Calculated properties

When monoclinic RbIF$_2$ (space group #12) is calculated with r²SCAN+rVV10, the cell volume (Z = 2) is 199.8 Å³.

When monoclinic Ni$_3$Fe$_2$O$_6$ (space group #12) is calculated with r²SCAN, the conventional cell volume is 215.2 Å³ and the number of atoms in the cell is 22.

We ran r²SCAN on BaSiSe2S (space group Pnma) and found that its volume of the unit cell is 547.4 Å³ and its number of atoms in the cell is 20.

When Sc2NbVAl4Sb4 (space group C222) is calculated with GGA-PBEsol, the unit cell volume (24 atoms) is 455.1 Å³.

When tetragonal BeMg$_3$S$_4$ (space group #121) is calculated with r²SCAN, the cell volume is 324.8 Å³, the number of formula units Z is 2 and the volume per atom is 20.30 Å³.

When Au2Sn2Sb (space group Cc) is calculated with r²SCAN+rVV10, the conventional cell volume (20 atoms) is 494.0 Å³.

When trigonal TaSi$_3$C$_4$ (space group #156) is calculated with PET-OMat-S (machine-learned potential), the unit-cell volume (8 atoms) is 91.56 Å³.

When tetragonal NbAu (space group #129) is calculated with MACE-MPA-0 (machine-learned potential), the unit cell volume is 71.61 Å³ and the number of formula units Z is 2.

We ran r²SCAN+rVV10 on tetragonal AgInBr$_4$ (space group #112) and found that its unit cell volume (12 atoms) is 396.0 Å³.

We ran HSE06+D3 on (OF2)(CF4) (space group Cmm2) and found that its unit cell volume (16 atoms) is 268.6 Å³.

We ran MACE-MPA-0 (machine-learned potential) on tetragonal Ir$_3$Rh (space group #139) and found that its conventional cell volume is 114.2 Å³ and its number of atoms in the cell is 8.

We ran HSE on tetragonal NbCdGa$_2$ (space group #123) and found that its volume of the conventional unit cell (Z = 1) is 68.27 Å³.

We ran GGA-PBEsol on orthorhombic CrCo$_5$ (space group #65) (remark: doubtful) and found that its volume of the unit cell is 123.7 Å³ and its number of atoms in the cell is 12.

We ran PET-MAD-S 1.6 (machine-learned potential) on tetragonal LaCuSb$_2$ (space group #129) and found that its volume of the conventional unit cell (8 atoms) is 199.6 Å³ and its volume per atom is 24.95 Å³.

We ran GGA-PBEsol on tetragonal Lu$_2$NBi (space group #129) and found that its conventional cell volume (8 atoms) is 169.7 Å³.

We ran r²SCAN+rVV10 on GaTeF (space group Pnnm) and found that its unit-cell volume (12 atoms) is 274.6 Å³.

We ran r²SCAN+D3(BJ)-ATM on tetragonal La$_4$Al$_2$O (space group #139) and found that its conventional cell volume (Z = 2) is 399.1 Å³ and its volume per atom is 28.51 Å³.

We ran GGA-PBEsol on Ru2NiGa3 (space group P4/mmm) and found that its conventional cell volume is 77.52 Å³ and its number of atoms in the cell is 6.

When ZrSb2 (space group P4/nmm) is calculated with TPSS, the conventional cell volume is 146.6 Å³ and the number of formula units Z is 2.

When monoclinic Ga$_3$As$_2$Sb (space group #8) is calculated with r²SCAN, the conventional cell volume (Z = 4) is 592.3 Å³.

We ran GGA-PBE on orthorhombic Y$_2$GaSn$_2$Sb (space group #38) and found that its unit cell volume is 311.5 Å³ and its number of atoms in the cell is 12.

We ran GGA-PBE on orthorhombic W$_2$MoSi$_6$ (space group #21) and found that its unit cell volume (Z = 2) is 245.2 Å³.

When tetragonal KCeIrO$_4$ (space group #107) is calculated with GGA-PBEsol, the volume of the conventional unit cell (14 atoms) is 186.5 Å³.

We ran optPBE-vdW on monoclinic Al$_2$Si$_2$TeS (space group #10) and found that its cell volume V is 303.5 Å³ and its number of formula units Z is 2.